beta-GeS2 in P2_1/c, As-on-Ge substitution (As_Ge), site 4e at 0.34 0.5 0.7 by DD-RSH-CAM → transition level above valence band (+1/0) 2.43 eV, transition level below conduction band (+1/0) 1.96 eV, transition level above valence band (0/-1) 2.90 eV, transition level below conduction band (0/-1) 1.49 eV
WZnO4 in P2/c, C-on-O substitution (C_O), site 4g at 0.28 0.39 0.06 by HSE06 hybrid DFT (remark: further charges may be stable) → transition level above valence band (+4/+2) 2.45 eV, transition level below conduction band (+4/+2) 1.93 eV, transition level above valence band (+2/0) 2.79 eV, transition level below conduction band (+2/0) 1.59 eV, transition level above valence band (0/-2) 3.02 eV, transition level below conduction band (0/-2) 1.36 eV